Computed values

Compound & Space group & Functional & Result \\
\hline
AuGa2 & Fm-3m & MACE-MPA-0 (machine-learned potential) & volume of the unit cell 238.9 Å³; number of atoms in the cell 12 \\
Zr4NiCu & I422 & MACE-MPA-0 (machine-learned potential) & unit cell volume (12 atoms) 228.2 Å³; volume per atom 19.01 Å³ \\
Nb2CIn MAX phase & P63/mmc & r²SCAN & unit cell volume (8 atoms) 126.7 Å³; volume per atom 15.83 Å³ \\
CsNiInF6 & Imma & r2SCAN+U & cell volume (36 atoms) 610.6 Å³ \\
β-SnS & Cmcm & rev-vdW-DF2 & unit cell volume 193.0 Å³; number of formula units Z 4 \\
Cu5O4 & C2/m & r2SCAN+U & cell volume V (Z = 2) 201.4 Å³ \\
Nb2C & P-3m1 & MACE-MPA-0 (machine-learned potential) & unit cell volume 42.18 Å³; number of formula units Z 1; volume per atom 14.06 Å³ \\
kaolinite (H4Al2Si2O9) & - & r2SCAN+D3(BJ) & volume of the conventional unit cell 161.3 Å³; number of atoms in the cell 17 \\
Cs2RbGaF6 & Fm-3m & vdW-DF-cx & unit cell volume 760.5 Å³; number of formula units Z 4 \\
Na2FeInO4 & P2/m & r²SCAN & conventional cell volume (Z = 1) 91.92 Å³ \\
La2Y4Ge3O2 & I4/mmm & r²SCAN & volume of the conventional unit cell (Z = 2) 513.0 Å³ \\
Ga4SnS7 & Pc & r2SCAN+D4 & unit cell volume 551.0 Å³; number of atoms in the cell 24 \\
VNICl3 & P-1 & HSE06+D3 & unit cell volume (12 atoms) 327.7 Å³; volume per atom 27.31 Å³ \\
ScPd2Pb & Fm-3m & PET-MAD-S 1.6 (machine-learned potential) & unit-cell volume (16 atoms) 292.8 Å³ \\
post-perovskite CaSnO3 & - & PET-OMAD-S (machine-learned potential) & volume of the unit cell 243.0 Å³; number of formula units Z 4; volume per atom 12.15 Å³ \\
Mg2STe & P3m1 & PBEsol & volume of the unit cell 110.0 Å³; number of formula units Z 1; volume per atom 27.50 Å³ \\